* Cs2 Mn2 Se4 Zn1 (P4_2/nnm): r2SCAN+rVV10 largest local moment 4.20 μ_B, μ_0M_s 0.00 T, energy of the lowest non-ferromagnetic order relative to the ferromagnetic state -103 meV per magnetic atom